ZrTiGa in #194; r2SCAN meta-GGA; (ρλ)_max (worst transport axis): 17.4 ×10⁻¹⁶ Ω m²